Simulation summary

According to r²SCAN, the (113) face of Pt5HgP (P4/mmm) (remark: perhaps lowered by a distortion) has a surface energy per unit area of 1.37 J/m².
At the r²SCAN level, Ba3CoN2F (P4/mmm) shows a DOS at the Fermi level of 0.32 per eV per atom.
According to r2SCAN+rVV10 shifted to the HSE06 gap, WMo2Te4Se2 (P3m1) has a calculated blueshift of the absorption onset from the bandgap of 0.88 eV, an energy at which direct absorption first reaches 10 per micrometre of 1.66 eV, a linear absorption coefficient (direct transitions, 589 nm) of 30 per μm and an ideal solar cell efficiency η (thickness L = 0.5 μm, direct absorption) of 7.1 %.
According to r²SCAN, Ba5InSi2 (I4/mcm) (remark: metallic, and in good metals electrons carry most of the heat) has a Pugh ratio (K/G) of 1.70, a speed of sound (longitudinal) of 3.08 km/s, a sound velocity vT (shear mode) of 1.77 km/s, an average acoustic velocity of 1.97 km/s, a Debye temp. of 170 K and a minimum lattice thermal conductivity of 0.31 W m⁻¹ K⁻¹.